DFT results

Gd2NiGe2 (space group C2/m, No. 12) by r²SCAN (remark: the magnetic order is undecided) -> total magnetic moment per atom 0.00 μB/atom
KAs4O6I (space group P6/mmm, No. 191) by r²SCAN+rVV10 -> total magnetic moment per atom 0.00 μB/atom
RbNbO3 (space group R3m) by r²SCAN+rVV10 -> total magnetic moment per atom 0.00 μB/atom
Cu3Au-type Pt3Pb by r²SCAN+rVV10 -> total magnetic moment per atom 0.00 μB/atom
NaLiMoO4 (space group R-3) by r²SCAN -> total magnetic moment per atom 0.00 μB/atom
Hf2S (space group P6_3/mmc, No. 194) by r²SCAN -> total magnetic moment per atom 0.00 μB/atom
MgMnO3 (space group R3c, No. 161) by r²SCAN+U -> total magnetic moment per atom 0.60 μB/atom
Y4BCF (space group R-3m) by r²SCAN -> total magnetic moment per atom 0.00 μB/atom
LuOBr (space group P4/nmm, No. 129) by optB86b-vdW -> total magnetic moment per atom 0.00 μB/atom
CuMn2TiO6 (space group P-1, No. 2) by r²SCAN (remark: the magnetic order is undecided) -> total magnetic moment per atom 0.00 μB/atom
Fr2ScBr5 (space group P4/mmm, No. 123) by r²SCAN+rVV10 -> total magnetic moment per atom 0.00 μB/atom
YOs2P2 (space group I4/mmm) by GGA-PBE -> total magnetic moment per atom 0.00 μB/atom
AuScO2 (space group P63/mmc) by r²SCAN+rVV10 -> total magnetic moment per atom 0.00 μB/atom
filled skutterudite LaRh4P12 by GGA-PBE -> total magnetic moment per atom 0.00 μB/atom
Pd3HgTlPb (space group P-6m2) by r²SCAN -> total magnetic moment per atom 0.00 μB/atom
PbTeO3 (space group P2_1/m, No. 11) by rev-vdW-DF2 -> total magnetic moment per atom 0.00 μB/atom
Mg4PtAu (space group I4/mcm, No. 140) by GGA-PBE -> total magnetic moment per atom 0.00 μB/atom
TaOI2 (space group C2/m, No. 12) by rev-vdW-DF2 -> total magnetic moment per atom 0.00 μB/atom
CaPt4Si4 (space group I422, No. 97) by GGA-PBE -> total magnetic moment per atom 0.00 μB/atom
SrLaCuTiO6 (space group F-43m, No. 216) by r²SCAN -> total magnetic moment per atom 0.00 μB/atom
Zn3(SO4)2S (space group C2, No. 5) by r²SCAN -> total magnetic moment per atom 0.00 μB/atom
MoSn2S6 (space group C2/m, No. 12) by r²SCAN+rVV10 -> total magnetic moment per atom 0.17 μB/atom
tetragonal Rb2SnI6 by r²SCAN+rVV10 -> total magnetic moment per atom 0.00 μB/atom
Mn3Rh4Sn (space group I4/mmm, No. 139) by r²SCAN -> total magnetic moment per atom 1.71 μB/atom